Computed values

[SevenNet-0 (machine-learned potential)] Cl6 Rh1 Sr1 [R-3m]: unit cell volume (hexagonal axes) = 703.7 Å³, number of atoms in the cell = 24
[HSE06] Mg2 Se4 Si1 [Fd-3m]: unit cell volume (Z = 8) = 1234 Å³